First-principles data

| Compound | Space group | Theory | Result |
|---|---|---|---|
| Np₂NaRbBr₈ | P1̄ | r²SCAN+rVV10 | hole mass 10° off the ab-plane normal 2.6 m_e; hole effective mass mh* at 19° from the b* axis 9.8 m_e; hole eff. mass (16° from a) 36 m_e |
| PuTl₂Li₂S₄ | C2/m | r²SCAN | hole eff. mass (25° from [101]) 0.65 m_e; hole effective mass along the b axis 1.3 m_e; hole eff. mass (14° from [101̄]) 3.4 m_e |
| KBaBP2O8 | Cc | r²SCAN | hole effective mass along the b axis 26 m_e |
| NbCaF₆ | P1̄ | r²SCAN | hole eff. mass (5° from [011̄]) 18 m_e; effective hole mass along a direction tilted 19° from the normal to the b–c plane 18 m_e |
| PaCe₃Na₃S₈ | R3̄m | r²SCAN+rVV10 | hole effective mass mh* in the (001) plane 19 m_e |
| HfTb₂Tl₂Se₆ | C2/m | r²SCAN+rVV10 | hole effective mass perpendicular to the ab plane 0.23 m_e; hole effective mass along the b axis 0.70 m_e; hole effective mass along a 0.95 m_e |
| TaLaBa₂O₆ | C2/m | r²SCAN | effective hole mass along a direction tilted 16° from the normal to the b–c plane 2.3 m_e; effective mass of holes at 16° to the c-axis 2.5 m_e; hole effective mass along the b axis 4.5 m_e |
| SnCaK₂Te₄ | I4̄2m | r²SCAN+rVV10 | hole effective mass mh* in the (001) plane 0.74 m_e; hole eff. mass (c direction) 3.3 m_e |
| Sr2TeF2 | I4/mmm | r²SCAN | hole effective mass mh* in the (001) plane 0.44 m_e |
| CuNa₆Cl₈ | I4/mmm | r²SCAN | hole effective mass mh* in the (001) plane 3.1 m_e |
| CuTlSbBr₆ | C2 | r²SCAN+rVV10 | hole eff. mass (8° from [101̄]) 1.1 m_e; hole effective mass along the b axis 4.9 m_e; hole eff. mass (12° from [101]) 6.1 m_e |
| Pd₃Mg₂O₈ | C2/m | r²SCAN | effective mass of holes at 5° to the c-axis 1.9 m_e; effective hole mass along a direction tilted 5° from the normal to the b–c plane 3.9 m_e; hole effective mass along the b axis 4.3 m_e |
| Pu₂CaBr₆ | C2/m | r²SCAN+rVV10 | hole effective mass along the b axis 10 m_e |
| In₂KRbI₄ | P2/m | r²SCAN+rVV10 | hole eff. mass (2° from a) 2.6 m_e; hole effective mass along the b axis 2.8 m_e; hole mass 2° off the ab-plane normal 4.1 m_e |
| Y₃ErTl₄S₈ | R3̄m | r²SCAN+rVV10 | hole effective mass mh* in the (001) plane 0.61 m_e; hole eff. mass (c direction) 0.20 m_e |
| IrGeP | Pmn2₁ | r²SCAN | hole eff. mass (c direction) 0.13 m_e; hole effective mass along a 0.28 m_e; hole effective mass along the b axis 0.37 m_e |
| CsV₃[BP₂O₈(OH)₂]₂·2H₂O | C2/m | r²SCAN+U | hole eff. mass (c direction) 3.2 m_e |
| CrCuBaS₃ | P2₁/m | r²SCAN | hole effective mass along the b axis 0.44 m_e; effective hole mass along a direction tilted 10° from the normal to the b–c plane 6.4 m_e |
| Be₂CaAs₂ | P3̄m1 | r²SCAN | hole effective mass mh* in the (001) plane 0.25 m_e; hole eff. mass (c direction) 0.56 m_e |
| PtAgLi₂F₈ | Cmmm | r²SCAN | hole effective mass along a 1.9 m_e; hole eff. mass (c direction) 16 m_e |
| LiGa(BO₃)(OH)·H₂O | Cc | r²SCAN+rVV10 | hole effective mass along the b axis 2.4 m_e; hole effective mass along a 2.7 m_e |
| NiRb₂HCl₆ | C2/m | r²SCAN+U+rVV10 | hole mass 12° off the ab-plane normal 2.8 m_e; hole effective mass along the b axis 3.3 m_e; hole eff. mass (12° from a) 6.0 m_e |
| Tl₂AsCl₅ | I4mm | r²SCAN+rVV10 | hole effective mass mh* in the (001) plane 2.3 m_e; hole eff. mass (c direction) 3.2 m_e |
| Tl3LaTb2Te6 | C2/m | r²SCAN+rVV10 | hole effective mass perpendicular to the ab plane 0.19 m_e; hole effective mass along the b axis 0.29 m_e; hole effective mass along a 0.29 m_e |